## BaSrCN2I2 (space group Cm, #8)
r2SCAN+rVV10 results
mean atomic volume: 27.8 A^3/atom

## La4CN (space group P2/m, #10)
r2SCAN+rVV10 results
mean atomic volume: 26.5 A^3/atom